{"compound": "Ca3In2Ga9", "space_group": "Immm", "method": "r2SCAN", "imaginary dielectric function ε_2 (interband only) at 3 eV": 18, "imaginary dielectric function ε_2 (interband only) at 5 eV": 4.8}
{"compound": "YRhBi", "space_group": "P-62m", "method": "r2SCAN", "imaginary dielectric function ε_2 (interband only) at 0.5 eV": 28, "imaginary dielectric function ε_2 (interband only) at 0.75 eV": 35, "imaginary dielectric function ε_2 (interband only) at 1 eV": 18, "imaginary dielectric function ε_2 (interband only) at 1.25 eV": 20, "imaginary dielectric function ε_2 (interband only) at 1.5 eV": 19, "imaginary dielectric function ε_2 (interband only) at 2 eV": 13}
{"compound": "Zr54Ni21Cu17Si8 amorphous alloy", "method": "r2SCAN", "remark": "a learned potential made the glass; not converged", "Seebeck coefficient α (T = 300 K) [μV/K]": 1.4}
{"compound": "Ag2ZnO4", "space_group": "I41/a", "system": "oxygen-site vacancy, at the chemical potentials of the host's decomposition phases", "method": "r2SCAN with HSE06 band edges", "remark": "further charges may be stable; The perfect crystal gains by a distortion that a defect or a carrier set off in another calculation, so it is probably unstable at 0 K, and these numbers are for the undistorted form", "energy of defect formation with the Fermi level at the gap centre [eV]": 0.74}
{"compound": "Pr2MoB2O9", "space_group": "P-1", "system": "zirconium replacing praseodymium, Wyckoff 2i, at 0.34 0.29 0.95 in direct coordinates", "method": "r2SCAN with HSE06 band edges", "remark": "further charges may be stable", "0–0 transition energy for hole capture starting from charge state 0 [eV]": 3.32, "relaxation energy E_rel (hole capture, initial charge 0) [eV]": 1.17, "mean energy of the phonons coupled to hole capture by a centre of charge 0 [meV]": 73, "classical hole capture barrier (q = 0) [eV]": 0.99, "free-to-bound emission peak (radiative hole capture, initial q = 0) [eV]": 2.15, "300 K emission peak width (FWHM) for capture of a VBM hole by the 0 charge state [eV]": 0.73}
{"compound": "Ba6Se3TeS2", "space_group": "C2/m", "method": "HSE06", "calculated bandgap energy [eV]": 2.7}
{"compound": "Ti2O3", "space_group": "Cm", "method": "r2SCAN+U", "average Bader charge of Ti [e]": 2.03, "average Bader charge of O [e]": -1.35}
{"compound": "MgSc2HfO6", "space_group": "R3", "system": "electrons", "method": "r2SCAN + SOC", "Seebeck coefficient S at T = 900 K and doping concentration 1e+18 cm⁻³ [μV/K]": -896, "Seebeck coefficient S at T = 900 K and doping concentration 1e+19 cm⁻³ [μV/K]": -697, "Seebeck coefficient S at T = 900 K and doping concentration 1e+20 cm⁻³ [μV/K]": -499, "Seebeck coefficient S at T = 900 K and doping concentration 1e+21 cm⁻³ [μV/K]": -300}
{"compound": "ZrNb5", "space_group": "Cmmm", "method": "r2SCAN", "elastic constant C11 [GPa]": 185, "elastic constant C12 [GPa]": 145, "elastic constant C13 [GPa]": 116, "elastic constant C22 [GPa]": 196, "elastic constant C23 [GPa]": 118, "elastic constant C33 [GPa]": 220}
{"compound": "CaPO3F·2H2O", "space_group": "P-1", "method": "r2SCAN+rVV10", "root-mean-square displacement of phosphorus atoms along a at 298 K [angstrom]": 0.089, "square root of the b-axis mean-square displacement of P at 298 K [angstrom]": 0.103, "u_rms of P along c at 298 K [angstrom]": 0.100, "root-mean-square displacement of oxygen atoms along a at 298 K [angstrom]": 0.121, "square root of the b-axis mean-square displacement of O at 298 K [angstrom]": 0.136, "u_rms of O along c at 298 K [angstrom]": 0.128}
{"compound": "Zr4NiN2", "space_group": "Cmcm", "method": "r2SCAN", "unscreened free-electron (Drude) plasma energy [eV]": 3.23, "minimum principal-axis bare plasma energy ħω_p,min [eV]": 2.25, "lowest plasmon energy ħω_pl [eV]": 16.51, "opaque-surface solar absorptance α_sol [%]": 47, "daylight transmittance of a 10 nm film [%]": 30, "hyperbolic window width [eV]": 0.00}
{"compound": "Sr3TcH7", "space_group": "P63/mmc", "method": "r2SCAN", "cohesive energy (E_coh) [eV per atom]": 3.11, "theoretical density [g/cm3]": 3.65}